DFT results

bixbyite In₂O₃ [Ia3̄, cubic], complex of a C substitutional on O and a Ti substitutional on In by HSE (remark: the host may rearrange around C_O–Ti_In(+5); C_O–Ti_In(+5) may not be converged) => (+2/+5) defect level above the top of the valence band 2.01 eV, (+2/+5) defect level below the bottom of the conduction band 0.60 eV
perovskite LaInO₃, Zr substitutional on La by HSE (remark: further charges may be stable) => (−1/+1) defect level above the top of the valence band 4.24 eV, (−1/+1) defect level below the bottom of the conduction band 0.07 eV
TiNi₁₂Si₃ [P4/mmm, tetragonal] by r²SCAN => width of the hyperbolic region 0.00 eV, mean ε2 over 800–2500 nm (interband only, no Drude term) 53
TiNbMoIr [F4̄3m, cubic] by r²SCAN => plasma frequency 3.91 eV, Fermi velocity vF (rms) 5.48 ×10⁵ m/s, ρ0 × λ 19.2 ×10⁻¹⁶ Ω m²
M'-YTaO4 [P2/c], +3.6% shear strain between [100] and [010] by HSE06+BSE => binding energy of the first direct exciton 1.082 eV, optical gap (lowest bright exciton) 5.499 eV, real part of the complex refractive index at 589 nm with excitonic effects 2.183
Ba₅Sr₂Ca₁₂ [P1̄, triclinic] by r²SCAN => average QTAIM charge of Ba 0.54 e, average QTAIM charge of Sr 0.70 e, average QTAIM charge of Ca -0.34 e
Sn₃Se₂I₂ [C2/m, monoclinic] by r²SCAN+rVV10 => E_form -0.45 eV atom⁻¹
AgZn2GaS4 [I-42m] by GGA-PBEsol => mean electronic dielectric constant ε∞ 6.787, orientationally averaged refractive index in the long-wavelength limit 2.605, birefringence (ne − no) -0.015